First-principles data

With r²SCAN, we obtain for Sr₂Pt₃AgIn₄ in P4̄m2, #115 an average Bader charge of Sr of 1.46 e, an average Bader charge of Pt of -1.38 e, an average Bader charge of Ag of -0.46 e and an average Bader charge of In of 0.42 e.

With r²SCAN, we obtain for SrAu₃Ge₃ in P2₁/m, #11 an average Bader charge of Sr of 1.44 e, an average Bader charge of Au of -0.77 e and an average Bader charge of Ge of 0.29 e.

Calculations on FrTiTe₂ in C2/c, #15 with r2SCAN+rVV10 yield an average Bader charge of Fr of 0.80 e, an average Bader charge of Ti of 1.38 e and an average Bader charge of Te of -1.09 e.

With r2SCAN+rVV10, we obtain for C₈H₁₀Br₂N₆Zn in P1̄, #2 an average Bader charge of Zn of 1.10 e, an average Bader charge of C of 0.69 e, an average Bader charge of N of -1.32 e, an average Bader charge of H of 0.26 e and an average Bader charge of Br of -0.63 e.

Calculations on Ba₅Al₂Sn₅ in C2/m, #12 with r²SCAN yield an average Bader charge of Ba of 1.22 e, an average Bader charge of Al of 0.69 e and an average Bader charge of Sn of -1.50 e.

With r²SCAN, we obtain for Nb2V3W2 in C2/m an average Bader charge of Nb of 0.00 e, an average Bader charge of V of 0.53 e and an average Bader charge of W of -0.80 e.

Calculations on Rb₃Cu₂MnBr₈ in P3̄m1, #164 with r2SCAN+U+rVV10 yield an average Bader charge of Rb of 0.87 e, an average Bader charge of Cu of 0.68 e, an average Bader charge of Mn of 1.35 e and an average Bader charge of Br of -0.66 e.

With r2SCAN+U, we obtain for CaLa₂FeO₆ in C2/m, #12 an average Bader charge of Ca of 1.53 e, an average Bader charge of La of 2.13 e, an average Bader charge of Fe of 1.97 e and an average Bader charge of O of -1.29 e.

With r²SCAN, we obtain for germanous oxide in P2₁2₁2₁, #19 an average Bader charge of Ge of 1.30 e and an average Bader charge of O of -1.30 e.

Calculations on Y₃Mg₂Ir₃Zn in Amm2, #38 with r²SCAN yield an average Bader charge of Y of 1.66 e, an average Bader charge of Mg of 1.48 e, an average Bader charge of Ir of -2.64 e and an average Bader charge of Zn of -0.02 e.

With r²SCAN, we obtain for La₁₀Ge₃Sb₃ in P6̄2m, #189 an average Bader charge of La of 1.14 e, an average Bader charge of Ge of -1.93 e and an average Bader charge of Sb of -1.81 e.

With r²SCAN, we obtain for CaCu₂Al₅ in Immm, #71 an average Bader charge of Ca of 1.38 e, an average Bader charge of Cu of -2.93 e and an average Bader charge of Al of 0.89 e.

Calculations on La₈AuSn₂ in C2/m, #12 with r²SCAN yield an average Bader charge of La of 0.75 e, an average Bader charge of Au of -2.18 e and an average Bader charge of Sn of -1.92 e.

With r²SCAN, we obtain for arsenic anhydride in P4₁2₁2, #92 an average Bader charge of As of 2.93 e and an average Bader charge of O of -1.17 e.

With r2SCAN+rVV10, we obtain for SrCaSn2P2 in P4mm an average Bader charge of Sr of 1.43 e, an average Bader charge of Ca of 1.48 e, an average Bader charge of Sn of 0.09 e and an average Bader charge of P of -1.54 e.

Calculations on Pd₃Bi₂Sb₂ in C2/m, #12 with r²SCAN yield an average Bader charge of Pd of -0.44 e, an average Bader charge of Bi of 0.36 e and an average Bader charge of Sb of 0.31 e.